Crystal, Symmetry, Case, Theory, Remark, CBM effective mass [m_e]
BaAl2Se2Te2, Cccm, -, r2SCAN, -, 0.44
orthorhombic CuHPO3·2H2O, P2_12_12_1, -, r2SCAN, -, 12.00
rhombohedral Cu3Rb3P2, R-3m, -, r2SCAN+rVV10, -, 0.45
CsAlCl4, Pnma, -, r2SCAN+rVV10, -, 0.44
C24H20CdN10O6, P-1, -, r2SCAN+rVV10, -, 3.30
monoclinic ZnSeBr, P2/m, -, r2SCAN+rVV10, -, 0.55
monoclinic NaBiSe2O8, C2/m, -, r2SCAN, -, 0.70
monoclinic Ac2LaNa3Te6, C2/m, -, r2SCAN+D3(BJ), doubtful, 0.46
Ga2Al2As3Sb, P3m1, -, HISS, -, 0.12
orthorhombic Na2Mo2O7 (disodium dimolybdate), Cmce, -, r2SCAN, -, 2.30
monoclinic TlRbTe5, Cm, -, r2SCAN+rVV10, -, 0.15
Tl3OsF8, P63mc, -, r2SCAN, -, 13.00
triclinic C12H8CdN8S2, P-1, -, r2SCAN+rVV10, -, 5.60
orthorhombic Al3BSb3As, Amm2, -, LDA, -, 0.19
Zn2HfSnO6, R3, 2 + 2 superlattice, r2SCAN, -, 0.31
NaAgPtF6, P-31c, -, r2SCAN, -, 3.10
RaCaSn, Pnma, -, r2SCAN, -, 0.30
monoclinic Al6GaNAs6, Cm, -, PBEsol, doubtful: the gap is so narrow that the bands may be inverted, 0.10
orthorhombic Sr3Ru2O7 (SRO327), Ccce, -, HSE06, -, 3.80
Sc2YAl2N5, R3m, -, HSE06, -, 0.34
tetragonal Mg2SnCa2Se5, I4mm, constrained to the Pb2SnMg2Se5 lattice, r2SCAN, doubtful, 0.27
monoclinic Ca4LaO(BO3)3 (LaCOB), Cm, -, r2SCAN, -, 1.00
orthorhombic IrTaHf2O8, Cmm2, -, r2SCAN, doubtful, 0.66
orthorhombic PtK2P2, Cmcm, -, r2SCAN+rVV10, -, 1.00